KPb₃SbTe₅ (R3m, rhombohedral) was studied in r²SCAN+rVV10, where its cell volume (hexagonal axes, 30 atoms) equals 1048 Å³ and its volume per atom equals 34.95 Å³.
Within DFT-r2SCAN, TaTi₃Cu₆Ga₂ intermetallic (Cm, monoclinic) is found to have a cell volume (Z = 2) of 336.8 Å³.
Ti₃Mg₂ intermetallic (R3̄m, rhombohedral) was studied in MACE-MPA-0 (machine-learned potential), where its cell volume (hexagonal axes, Z = 3) equals 284.4 Å³ and its volume per atom equals 18.96 Å³.
trivanadium tetrasulfide (C2/m, monoclinic) was studied in MACE-MPA-0 (machine-learned potential) (remark: not the ground state), where its cell volume (14 atoms) equals 214.5 Å³.
Within MACE-MPA-0 (machine-learned potential), PZT 50/50 (Amm2, orthorhombic) is found to have a cell volume of 297.6 Å³ and a number of atoms in the cell of 20.
CoPd2Pt2 (R-3m) was studied in DFT-r2SCAN, where its cell volume (hexagonal axes) equals 216.4 Å³ and its number of formula units Z equals 3.
the silver magnesium indium bromide AgMgInBr₆ (P312, trigonal) was studied in optB86b-vdW, where its cell volume equals 254.6 Å³ and its number of atoms in the cell equals 9.
GaAlAsSb (P3m1, trigonal) was studied in PET-OMAD-S (machine-learned potential), where its cell volume equals 102.4 Å³ and its number of atoms in the cell equals 4.